Crystal & Space group & Method & Result \\
\hline
CaF$_{2}$ (calcium difluoride) & Pnma, No. 62 & DFT-LDA & volume of the unit cell 138.2 Å³; number of atoms in the cell 12 \\
rutile SnO2 & P42/mnm & DFT-LDA & unit-cell volume (6 atoms) 70.34 Å³ \\
SrLaNiO$_{4}$ & I4mm, No. 107 & r2SCAN+U & volume of the unit cell 182.1 Å³; number of atoms in the cell 14 \\
B1 common salt & - & DFT-LDA & unit cell volume (Z = 4) 163.5 Å³ \\
ZrTi$_{2}$TaB$_{6}$ & Amm2, No. 38 & r²SCAN & conventional cell volume (Z = 2) 200.4 Å³ \\
CeU3B3C5 & Pmm2 & GGA-PBEsol & unit cell volume (12 atoms) 139.2 Å³ \\
MnSnS$_{4}$ & P2/m, No. 10 & rVV10 & unit cell volume 124.2 Å³; number of atoms in the cell 6; volume per atom 20.69 Å³ \\
Cu$_{3}$AgZn$_{2}$Si$_{2}$Te$_{8}$ & C2, No. 5 & r²SCAN & unit cell volume (Z = 2) 876.5 Å³ \\
PbZnSe$_{2}$ & P4/mmm, No. 123 & r²SCAN & unit cell volume (Z = 1) 98.16 Å³; volume per atom 24.54 Å³ \\
orthorhombic gadolinium manganite & - & DFT-LDA & unit cell volume (20 atoms) 210.2 Å³; volume per atom 10.51 Å³ \\
In$_{4}$Te$_{3}$ (tetraindium tritelluride) & Pnnm, No. 58 & rev-vdW-DF2 & cell volume V 912.0 Å³; number of atoms in the cell 28 \\
HfMo$_{2}$C$_{2}$N & P3m1, No. 156 & r2SCAN-L & volume of the unit cell 67.47 Å³; number of formula units Z 1 \\
In$_{2}$GaAs$_{3}$ & P3m1, No. 156 & DFT-LDA & unit cell volume (Z = 2) 308.4 Å³ \\
KRb₂Pb₂Cl₈ & P1̄ & GGA-PBEsol & unit cell volume (Z = 1) 530.1 Å³; volume per atom 40.78 Å³ \\
In$_{3}$SbS$_{6}$ & P2$_{1}$/m, No. 11 & r2SCAN+rVV10 & volume of the unit cell 460.2 Å³; number of formula units Z 2 \\
RhGe (rhodium monogermanide) & Pnma, No. 62 & GGA-PBE & volume of the unit cell (Z = 4) 124.2 Å³; volume per atom 15.53 Å³ \\